With rev-vdW-DF2, we obtain for a sheet of Ge2SSe (space group Pmc21) (2 layers) an energy of cleavage of 0.51 J/m^2.

With PBE+D3(BJ), we obtain for a sheet of Hf2ZrS2Se4 (space group Cm) (1 layer) an energy of cleavage of 0.41 J/m^2.

Calculations on a 2D slab of hexagonal bismuth telluride iodide (space group P6_3mc, no. 186) (4 layers) with PET-OMat-S+D3(BJ) (machine-learned potential) yield an energy of cleavage of 0.29 J/m^2.

Calculations on a 2D slab of trigonal TiSTe (space group P3m1, no. 156) (1 layer) with PBE+D3(BJ) yield an energy of cleavage of 0.55 J/m^2.

With PBE+D3(BJ), we obtain for a 2D slab of monoclinic ZrSnS4 (space group P2/m, no. 10) (1 layer) an energy of cleavage of 0.35 J/m^2.

Calculations on a 2D slab of beta-indium(II) selenide (1 layer) with PBE+D3(BJ) yield an energy of cleavage of 0.29 J/m^2.

With PET-MAD-S 1.6+D3(BJ) (machine-learned potential), we obtain for a sheet of tetragonal BiOI (space group P4/nmm) (1 layer) an energy of cleavage of 0.27 J/m^2.

With r2SCAN+D3(BJ), we obtain for a 2D slab of rhombohedral ordered InTe0.5Se0.5 (space group R3m, no. 160) (1 layer) an energy of cleavage of 0.25 J/m^2.